DFT results

* C8H12CuN4O6V2 (P21/c): r2SCAN+rVV10 magnitude of the V quadrupole coupling constant 4.62 MHz, highest-frequency V NQR line 0.984 MHz
* P41212 SiO2(001) on Fm-3m NaI(100): r2SCAN+rVV10 with HSE06 band edges valence band offset of the film with respect to the substrate -2.77 eV, conduction band offset of the film with respect to the substrate 0.322 eV
* KTaO3 (Pm-3m): HSE06+D3 Debye temperature θD 635 K [measured: Debye temperature = 594 K (cubic perovskite, from elastic constants, low-temperature limit)]
* triclinic Hg₄InBr (P1̄, No. 2): DFT-HSE06 bandgap calculated with spin–orbit coupling (SOC) 0.00 eV
* monoclinic Zr₂IrCu (P2₁/m, No. 11): DFT-r2SCAN modulus of rigidity 46.9 GPa, modulus of elasticity 127 GPa, Poisson's ratio 0.36, calculated density 10.1 g/cm3, incompressibility K 148 GPa, AU 1.9
* monoclinic Cs₂Hg₃I₈ (110) (Cm, No. 8): DFT-r2SCAN γ_surf 0.07 J m-2
* orthorhombic Tm(OH)₂Cl (Pnma, No. 62): r2SCAN+rVV10 effective mass of electrons in the layer plane 1.0 m0, electron density-of-states effective mass 1.0 m0, conduction band effective density of states Nc at 300 K 2.5e+19 per cm³, spacing of the two lowest CBs 0.28 eV, effective mass (holes) 1.6 m0, hole eff. mass (in-plane) 1.3 m0
* LiTl2Np3O12 (R-3m): r2SCAN shifted to the HSE06 gap+SOC calculated absorption edge offset above Eg 0.27 eV, E_onset (direct absorption, α = 10/μm) 3.12 eV, 589 nm absorption coefficient due to k-conserving transitions 0.00 per μm, ideal PCE at 0.5 μm absorber thickness (direct transitions only) 12.7 %